Task: estimate the HSE06 hybrid DFT result for a defect pair of a hafnium-for-germanium substitution and the hydrogen interstitial (Hf_Ge–H_i) in hexagonal GeO2.
Answer: E_b (Fermi level at the host's own trapped hole's level, energy released on pairing) 0.09 eV, E_b (E_F at midgap, energy released on pairing) 0.26 eV and E_b (neutral pair from neutral constituents, energy released on pairing) 0.05 eV

Q: What does r2SCAN meta-GGA give for a defect pair of a carbon-for-oxygen substitution and a vacant oxygen site (CO–VO) in α-quartz SiO2 (remark: C_O–v_O(+2) has rearranged away from the named sites; the host may rearrange around C_O–v_O(+2); a lower state of C_O–v_O(+2) may be missing; C_O–v_O(+2) may not be converged)?
A: The E_b (C_O^{×} + Va_O^{••} -> (C_O-Va_O)^{••}, energy released on pairing) is 0.85 eV.

Task: estimate the PBE0 result for a defect pair of an aluminum-for-hafnium substitution and a silicon-for-hafnium substitution (AlHf–SiHf) in ZrHfO4 (space group Pc, monoclinic) (ordered alloy) (remark: the host may rearrange around Al_Hf–Si_Hf(+1)).
Answer: E_b (Al_Hf^{×} + Si_Hf^{•} -> (Al_Hf-Si_Hf)^{•}, energy released on pairing) 0.49 eV

Task: estimate the HSE06 hybrid DFT result for Y on Hf's site next to interstitial F in monoclinic HfO2 (space group P21/c) (remark: the host may rearrange around Y_Hf–F_i(-1); Y_Hf–F_i can rearrange into a lower defect; the host may rearrange around F_i(0); F_i can rearrange into a lower defect).
Answer: E_b (Y_Hf′ + F_i^{×} -> (Y_Hf-F_i)′, energy released on pairing) 0.58 eV

Q: What does HSE06 hybrid DFT give for Ga on Al's site next to a vacancy of N in wurtzite AlN (space group P63mc)?
A: The E_b (E_F at the VBM, energy released on pairing) is 0.40 eV, the E_b (E_F at midgap, energy released on pairing) is 0.48 eV, the E_b (E_F at the CBM, energy released on pairing) is 1.11 eV and the E_b (neutral pair from neutral constituents, energy released on pairing) is 0.66 eV.

Q: What does HSE06 hybrid DFT give for a defect pair of a carbon-on-silicon antisite defect and a silicon-on-carbon antisite defect (CSi–SiC) in 4H-SiC?
A: The E_b (C_Si^{×} + Si_C^{•} -> (C_Si-Si_C)^{•}, energy released on pairing) is 2.37 eV and the E_b (C_Si^{×} + Si_C^{×} -> (C_Si-Si_C)^{×}, energy released on pairing) is 2.30 eV.

Q: What does r2SCAN meta-GGA give for a defect pair of a fluorine-for-oxygen substitution and a nitrogen-for-oxygen substitution (FO–NO) in rhombohedral perovskite AlLaO3?
A: The E_b (F_O^{•} + N_O^{••••} -> (F_O-N_O)^{•••••}, energy released on pairing) is -0.56 eV, the E_b (F_O^{•} + N_O^{•••} -> (F_O-N_O)^{••••}, energy released on pairing) is -0.41 eV, the E_b (F_O^{•} + N_O^{×} -> (F_O-N_O)^{•}, energy released on pairing) is 0.13 eV and the E_b (F_O^{•} + N_O′ -> (F_O-N_O)^{×}, energy released on pairing) is 0.21 eV.

Q: What does HSE06 hybrid DFT give for a defect pair of a cadmium-for-indium substitution and an oxygen-for-phosphorus substitution (CdIn–OP) in zinc-blende InP (space group F-43m, cubic)?
A: The E_b (E_F at the VBM, energy released on pairing) is 0.80 eV, the E_b (E_F at midgap, energy released on pairing) is 0.80 eV, the E_b (E_F at the CBM, energy released on pairing) is 0.59 eV and the E_b (neutral pair from neutral constituents, energy released on pairing) is 1.95 eV.

Task: estimate the HSE06 hybrid DFT result for a defect pair of a chlorine-for-oxygen substitution and a native oxygen interstitial (Cl_O–O_i) in monoclinic ZrO2 (space group P21/c, monoclinic) (remark: Cl_O–O_i(+3) has rearranged away from the named sites).
Answer: E_b (Cl_O^{•} + O_i^{••} -> (Cl_O-O_i)^{•••}, energy released on pairing) 0.46 eV

Q: What does HSE06 hybrid DFT give for a defect pair of an iron-for-gallium substitution and a sulfur-for-oxygen substitution (FeGa–SO) in β-Ga2O3 (space group C2/m, monoclinic)?
A: The E_b (Fe_Ga^{×} + S_O^{••} -> (Fe_Ga-S_O)^{••}, energy released on pairing) is 0.07 eV, the E_b (Fe_Ga^{×} + S_O^{×} -> (Fe_Ga-S_O)^{×}, energy released on pairing) is 0.00 eV and the E_b (Fe_Ga′ + S_O^{×} -> (Fe_Ga-S_O)′, energy released on pairing) is 0.18 eV.

Task: estimate the HSE06 hybrid DFT result for F on O's site next to Hf on Al's site in alpha-Al2O3 (space group R-3c).
Answer: E_b (F_O^{•} + Hf_Al^{•} -> (F_O-Hf_Al)^{••}, energy released on pairing) -0.57 eV, E_b (F_O^{•} + Hf_Al^{×} -> (F_O-Hf_Al)^{•}, energy released on pairing) 0.22 eV, E_b (F_O^{•} + Hf_Al′ -> (F_O-Hf_Al)^{×}, energy released on pairing) 1.32 eV, E_b (F_O′ + Hf_Al^{×} -> (F_O-Hf_Al)′, energy released on pairing) 2.29 eV and E_b (F_O′ + Hf_Al′ -> (F_O-Hf_Al)′′, energy released on pairing) 2.51 eV

Task: estimate the HSE06 hybrid DFT result for Al on Y's site next to Si on Y's site in cubic Y2O3 (space group Ia-3) (remark: some electrons of Al_Y–Si_Y(-2) may be the host's own).
Answer: E_b (Al_Y′ + Si_Y′ -> (Al_Y-Si_Y)′′, energy released on pairing) 0.36 eV

Task: estimate the r2SCAN meta-GGA result for C on O's site next to Ga on In's site in bixbyite In2O3 (space group Ia-3).
Answer: E_b (C_O^{••} + Ga_In^{×} -> (C_O-Ga_In)^{••}, energy released on pairing) 1.17 eV

Task: estimate the r2SCAN meta-GGA result for a defect pair of a silicon-for-gallium substitution and the hydrogen interstitial (Si_Ga–H_i) in ZnGaInO4 (space group P2/m, monoclinic) (ordered alloy).
Answer: E_b (Si_Ga^{•} + H_i^{•} -> (Si_Ga-H_i)^{••}, energy released on pairing) -0.17 eV

Task: estimate the HSE06 hybrid DFT result for a defect pair of an antimony substitutional and the hydrogen interstitial (Sb_Ge–H_i) in diamond-cubic Ge.
Answer: E_b (E_F at the VBM, energy released on pairing) -0.05 eV, E_b (E_F at midgap, energy released on pairing) 0.70 eV, E_b (E_F at the CBM, energy released on pairing) 0.85 eV and E_b (neutral pair from neutral constituents, energy released on pairing) 1.37 eV

Task: estimate the r2SCAN meta-GGA result for a defect pair of a zinc substitutional and a native silicon interstitial (Zn_Si–Si_i) in c-Si (remark: Zn_Si–Si_i(+1) has rearranged away from the named sites).
Answer: E_b (Zn_Si′ + Si_i^{••} -> (Zn_Si-Si_i)^{•}, energy released on pairing) 3.39 eV

Q: What does HSE06 hybrid DFT give for a defect pair of an aluminum-for-magnesium substitution and a boron-for-magnesium substitution (AlMg–BMg) in B1 MgO (remark: Al_Mg–B_Mg(-3) can rearrange into a lower defect; Al_Mg–B_Mg(-3) has rearranged away from the named sites; the host may rearrange around Al_Mg–B_Mg(-3); some electrons of Al_Mg–B_Mg(-3) may be the host's own; Al_Mg–B_Mg can rearrange into a lower defect; some electrons of B_Mg(-2) may be the host's own)?
A: The E_b (Al_Mg^{•} + B_Mg′′ + 2 e⁻ -> (Al_Mg-B_Mg)′′′, energy released on pairing) is 1.91 eV.

Q: What does PBE0 give for a defect pair of a nitrogen-for-oxygen substitution and a nitrogen-for-oxygen substitution (NO–NO) in cubic Sc2O3 (space group Ia-3, cubic) (remark: the host may rearrange around N_O–N_O(+4))?
A: The E_b (N_O^{••} + N_O^{••} -> (N_O-N_O)^{••••}, energy released on pairing) is 2.71 eV.

Task: estimate the HSE06 hybrid DFT result for a defect pair of a selenium-for-sulfur substitution and the hydrogen interstitial (Se_S–H_i) in 2H-MoS2 (space group P63/mmc, hexagonal).
Answer: E_b (Se_S^{×} + H_i^{•} -> (Se_S-H_i)^{•}, energy released on pairing) 0.07 eV, E_b (Se_S^{×} + H_i^{×} -> (Se_S-H_i)^{×}, energy released on pairing) 0.00 eV and E_b (Se_S^{×} + H_i′ -> (Se_S-H_i)′, energy released on pairing) 0.03 eV

Q: What does HSE06 hybrid DFT give for a defect pair of a nitrogen-for-oxygen substitution and a vacant lanthanum site (NO–VLa) in hexagonal La2O3 (remark: N_O–v_La(+4) may not be converged; N_O(+4) may not be converged; the host may rearrange around v_La(0))?
A: The E_b (N_O^{••••} + Va_La^{×} -> (N_O-Va_La)^{••••}, energy released on pairing) is 5.02 eV.

Q: What does HSE06 hybrid DFT give for Te on P's site next to interstitial H in zinc-blende GaP (space group F-43m) (remark: Te_P–H_i(+2) is lower with its parts further apart)?
A: The E_b (E_F at the VBM, energy released on pairing) is -0.47 eV.